When Ge2SbInSe5 (P3m1) is calculated with r2SCAN+rVV10, the volume of the conventional unit cell (Z = 2) is 443.5 Å³.
When tetragonal Al2CuRh (P4/mmm, No. 123) is calculated with DFT-r2SCAN, the volume of the conventional unit cell (Z = 1) is 52.47 Å³.
We ran GFN1-xTB (tight binding) on In6NP2As3 (P3m1) and found that its volume of the conventional unit cell (12 atoms) is 305.9 Å³.
We ran PET-OMAD-S (machine-learned potential) on antifluorite Li2Te and found that its volume of the conventional unit cell is 268.0 Å³ and its number of atoms in the cell is 12.
We ran DFT-r2SCAN on LiLuCdWO6 (R3) and found that its volume of the conventional unit cell (hexagonal axes, 30 atoms) is 366.0 Å³.
When chalcopyrite SnCdP2 is calculated with DFT-PBEsol, the volume of the conventional unit cell is 400.8 Å³, the number of formula units Z is 4 and the volume per atom is 25.05 Å³.
We ran HISS+SOC on NbWHfC3 (P3m1) and found that its volume of the conventional unit cell (6 atoms) is 83.44 Å³.
We ran r2SCAN+rVV10 on NiHf2Te2 (P-3m1) and found that its volume of the conventional unit cell (Z = 1) is 124.1 Å³.
When tetragonal FeYSi (P4/nmm, No. 129) is calculated with vdW-DF-cx, the volume of the conventional unit cell is 103.2 Å³ and the number of atoms in the cell is 6.
We ran DFT-r2SCAN on tetragonal LuOF (P4/nmm, No. 129) and found that its volume of the conventional unit cell (Z = 2) is 75.72 Å³.
When hexagonal YSeF (P63mc, No. 186) is calculated with DFT-PBEsol, the volume of the conventional unit cell (Z = 2) is 122.3 Å³.
We ran r2SCAN+U on Ga3Fe2Y3O12 garnet and found that its volume of the conventional unit cell (160 atoms) is 1880 Å³ and its volume per atom is 11.75 Å³.
We ran r2SCAN+rVV10 on tetragonal Y2SbSe (P4/mmm, No. 123) and found that its volume of the conventional unit cell is 107.0 Å³ and its number of formula units Z is 1.
We ran PET-OMat-S+D3(BJ) (machine-learned potential) on monoclinic CsHSe (P21/m, No. 11) and found that its volume of the conventional unit cell (Z = 2) is 196.5 Å³.
When LaSnBi2 (C2/m) is calculated with PET-OMat-S (machine-learned potential), the volume of the conventional unit cell (Z = 2) is 243.5 Å³.
We ran PET-OMat-S (machine-learned potential) on tetragonal TaSiP (P4/nmm, No. 129) and found that its volume of the conventional unit cell is 91.20 Å³ and its number of atoms in the cell is 6.
We ran r2SCAN+SOC on TaTiGe2Si2 (C2/m) and found that its volume of the conventional unit cell is 182.8 Å³, its number of atoms in the cell is 12 and its volume per atom is 15.23 Å³.
We ran r2SCAN+rVV10 on monoclinic SnMgCu2S4 (Pm, No. 6) and found that its volume of the conventional unit cell (8 atoms) is 147.0 Å³.
We ran optB88-vdW on trigonal Ca2I3Br (P-3m1, No. 164) and found that its volume of the conventional unit cell is 210.9 Å³ and its number of formula units Z is 1.
When monoclinic Si4GeSSe9 (Cm, No. 8) is calculated with rev-vdW-DF2, the volume of the conventional unit cell (30 atoms) is 650.1 Å³.
When orthorhombic MnNa2F4 (Pbam, No. 55) is calculated with r2SCAN+U, the volume of the conventional unit cell is 176.5 Å³ and the number of atoms in the cell is 14.
When BiSbSeTe2 (P21/m) is calculated with r2SCAN+D3(BJ), the volume of the conventional unit cell (10 atoms) is 320.1 Å³.
When ordered Hf0.5Zr0.5O2 (Pmmn, No. 59) is calculated with SevenNet-l3i5 (machine-learned potential), the volume of the conventional unit cell (12 atoms) is 138.1 Å³.
We ran r2SCAN+rVV10 on orthorhombic Be3ZnSe4 (Pmn21, No. 31) and found that its volume of the conventional unit cell (Z = 2) is 292.8 Å³ and its volume per atom is 18.30 Å³.